{"formula": "monoclinic C14H19NO", "sg": "P21, monoclinic", "xc": "r²SCAN+rVV10", "electron effective mass along the a axis [m0]": 2.5}
{"formula": "gruzdevite (Cu6Hg3S12Sb4)", "xc": "DFT-r2SCAN", "effective mass of conduction electrons within the a–b plane [m0]": 0.13, "electron mass parallel to the c-axis [m0]": 0.14}
{"formula": "triclinic C6H8Br2HgN2", "sg": "P-1, triclinic", "xc": "r²SCAN+rVV10", "me* (7° from [100]) [m0]": 2.3, "electron effective mass m* along a direction tilted 6° from the reciprocal axis b* [m0]": 6.1, "effective electron mass at 10° to the c direction [m0]": 17}
{"formula": "triclinic CaO19Ti8Zn2", "sg": "P1, triclinic", "xc": "DFT-r2SCAN", "me* at 6° from b [m0]": 9.8, "electron effective mass at 15° from c* [m0]": 14, "conduction-band effective mass 4° off the bc-plane normal [m0]": 24}